DFT results

[r²SCAN] ThRe4P2 (space group No. 65): P 3p orbital occupancy per atom = 3.4, P 3p-band center vs. EF (occupied states) = -5.60 eV
[r²SCAN] BaSrZn2 (space group Pmc21): Ba 5p orbital occupancy per atom = 6.0, Ba 5p-band center vs. EF (occupied states) = -14.31 eV, Zn 3d orbital occupancy per atom = 10, Zn 3d-band center vs. EF (occupied states) = -7.28 eV
[r²SCAN] La2Ni3AuSn4 (space group No. 115): La 5d orbital occupancy per atom = 2.2, La 5d-band center vs. EF (occupied states) = -2.35 eV, La 4f orbital occupancy per atom = 0.2, La 4f-band center vs. EF (occupied states) = -1.61 eV, Ni 3d orbital occupancy per atom = 8.9, Ni 3d-band center vs. EF (occupied states) = -1.69 eV
[r²SCAN] Y3RuZn2 (space group No. 123): Y 4d orbital occupancy per atom = 2.3, Y 4d-band center vs. EF (occupied states) = -1.78 eV, Ru 4d orbital occupancy per atom = 7.5, Ru 4d-band center vs. EF (occupied states) = -1.71 eV, Zn 3d orbital occupancy per atom = 9.9, Zn 3d-band center vs. EF (occupied states) = -7.21 eV
[r²SCAN+rVV10] K5BiCl8 (space group No. 82): K 3p orbital occupancy per atom = 6.0, occupied K 3p band centre relative to the VBM = -11.26 eV, Bi 6s orbital occupancy per atom = 2.0, occupied Bi 6s band centre relative to the VBM = -8.96 eV, Bi 6p orbital occupancy per atom = 1.8, Cl 3p orbital occupancy per atom = 5.7
[r²SCAN] ScZrPdPt (space group No. 216): Sc 3d orbital occupancy per atom = 1.7, Sc 3d-band center vs. EF (occupied states) = -2.82 eV, Zr 4d orbital occupancy per atom = 3.0, Zr 4d-band center vs. EF (occupied states) = -2.84 eV, Pd 4d orbital occupancy per atom = 9.3, Pd 4d-band center vs. EF (occupied states) = -3.74 eV
[r²SCAN] UIr2Zn20 (space group Fd-3m): U 6d orbital occupancy per atom = 4.6, U 6d-band center vs. EF (occupied states) = -2.51 eV, U 5f orbital occupancy per atom = 3.0, U 5f-band center vs. EF (occupied states) = -0.56 eV, Ir 5d orbital occupancy per atom = 8.6, Ir 5d-band center vs. EF (occupied states) = -3.30 eV
[r²SCAN+rVV10] Rb2KAs2Cl9 (space group No. 150): Rb 4p orbital occupancy per atom = 6.0, occupied Rb 4p band centre relative to the VBM = -9.85 eV, K 3p orbital occupancy per atom = 6.0, occupied K 3p band centre relative to the VBM = -12.93 eV, As 4s orbital occupancy per atom = 1.9, occupied As 4s band centre relative to the VBM = -9.60 eV
[r²SCAN+rVV10] Ba4BiSe2 (space group No. 141): Ba 5p orbital occupancy per atom = 6.0, Ba 5p-band center vs. EF (occupied states) = -14.71 eV, Bi 6s orbital occupancy per atom = 1.8, Bi 6s-band center vs. EF (occupied states) = -10.61 eV, Bi 6p orbital occupancy per atom = 4.9, Bi 6p-band center vs. EF (occupied states) = -2.08 eV
[r²SCAN] Y3Au4Ga2 (space group No. 12): Ga 4p orbital occupancy per atom = 2.6, Ga 4p-band center vs. EF (occupied states) = -2.74 eV
[r²SCAN] Ca3Er2UN6 (space group No. 12): Er 5d orbital occupancy per atom = 1.6, occupied Er 5d band centre relative to the VBM = -1.80 eV, U 6d orbital occupancy per atom = 2.0, occupied U 6d band centre relative to the VBM = -2.31 eV, U 5f orbital occupancy per atom = 2.6, occupied U 5f band centre relative to the VBM = -0.97 eV
[r²SCAN+rVV10] C24H18CuN2O8 (space group P-1): N 2p orbital occupancy per atom = 3.4, occupied N 2p band centre relative to the VBM = -5.67 eV, H 1s orbital occupancy per atom = 0.6, occupied H 1s band centre relative to the VBM = -6.87 eV, Cu 3d orbital occupancy per atom = 9.3, occupied Cu 3d band centre relative to the VBM = -2.67 eV
[r²SCAN] Cr2P (space group No. 62): Cr 3d orbital occupancy per atom = 5.2, Cr 3d-band center vs. EF (occupied states) = -2.33 eV, P 3p orbital occupancy per atom = 3.8, P 3p-band center vs. EF (occupied states) = -5.02 eV
[r²SCAN+U] MgMn6Nb4O18 (space group No. 143): Mn 3d orbital occupancy per atom = 5.1, occupied Mn 3d band centre relative to the VBM = -3.07 eV, Nb 4d orbital occupancy per atom = 2.6, occupied Nb 4d band centre relative to the VBM = -5.11 eV, O 2p orbital occupancy per atom = 5.0, occupied O 2p band centre relative to the VBM = -3.99 eV
[r²SCAN] Zr3Mn2Si3 (space group No. 63): Zr 4d orbital occupancy per atom = 3.2, Zr 4d-band center vs. EF (occupied states) = -2.21 eV, Mn 3d orbital occupancy per atom = 5.8, Mn 3d-band center vs. EF (occupied states) = -2.65 eV, Si 3p orbital occupancy per atom = 3.1, Si 3p-band center vs. EF (occupied states) = -3.41 eV
[r²SCAN] ScZrGa4 (space group No. 44): Ga 4p orbital occupancy per atom = 2.3, Ga 4p-band center vs. EF (occupied states) = -3.54 eV